Simulation summary

With r2SCAN+U, we obtain for monoclinic La2ScVO6 (P2_1/c, monoclinic) a unit-cell volume (Z = 2) of 255.0 Å³.
Calculations on hexagonal InScO3 (P6_3/mmc, hexagonal) with MACE-MPA-0 (machine-learned potential) yield a unit cell volume (Z = 2) of 131.8 Å³.
With r2SCAN, we obtain for hexagonal VW2N3 (P-62c, hexagonal) a cell volume of 116.4 Å³ and a number of atoms in the cell of 12.
With PBEsol, we obtain for triclinic Pt4CoNi3Ga4 (P-1, triclinic) a conventional cell volume of 157.4 Å³ and a number of formula units Z of 1.
With SevenNet-0+D3(BJ) (machine-learned potential), we obtain for TiAlO3 (R3m) a volume of the conventional unit cell (hexagonal axes) of 152.1 Å³ and a number of atoms in the cell of 15.
Calculations on orthorhombic AgInSeTe (I2_12_12_1, orthorhombic) with PBEsol yield a volume of the conventional unit cell of 480.8 Å³, a number of formula units Z of 4 and a volume per atom of 30.05 Å³.
With r2SCAN, we obtain for tetragonal NdBi2AuO4 (P4/mmm, tetragonal) a volume of the conventional unit cell of 140.4 Å³ and a number of atoms in the cell of 8.
With PBE, we obtain for orthorhombic LaAl (Cmcm, orthorhombic) a conventional cell volume of 425.0 Å³ and a number of atoms in the cell of 16.